Formula; Symmetry; Theory; Result
SbAsO3; #61; HSE06+D3; "volume of the unit cell 638.8 Å³; number of atoms in the cell 40"
Gd3Ni; #62; r²SCAN; "unit cell volume 436.5 Å³; number of formula units Z 4"
SrCaIr2Fe2Si4; #21; PBEsol; "volume of the unit cell 325.0 Å³; number of formula units Z 2"
Cu4Zn2TiGeS8; #6; r²SCAN; cell volume V (Z = 1) 299.4 Å³